Within PBEsol+DMFT, TiWCr$_{2}$N$_{2}$ in P4mm is found to have an electronic heat capacity coefficient γ of 8.112 mJ/(mol K²).
Within PBEsol+DMFT, Sr2PdPtAg2Ge4 in C222 is found to have an electronic heat capacity coefficient γ of 9.77 mJ/(mol K²).
B2 VRu was studied in PBEsol+DMFT, where its electronic heat capacity coefficient γ equals 9.964 mJ/(mol K²).
ZnNi$_{3}$S$_{4}$ in P$\bar{4}$3m was studied in PBEsol+DMFT, where its electronic heat capacity coefficient γ equals 22.440 mJ/(mol K²).
Within PBEsol+DMFT, ReNiSn in P$\bar{4}$3m (external pressure of 10 GPa) is found to have an electronic heat capacity coefficient γ of 8.691 mJ/(mol K²).
Within PBEsol+DMFT, Hf$_{2}$VC in P6$_{3}$/mmc is found to have an electronic heat capacity coefficient γ of 29.920 mJ/(mol K²).
Within PBEsol+DMFT, LiZrNiIn in P4/nmm is found to have an electronic heat capacity coefficient γ of 4.952 mJ/(mol K²).
Within PBEsol+DMFT, TaRu2In in P4/mmm is found to have an electronic heat capacity coefficient γ of 3.068 mJ/(mol K²).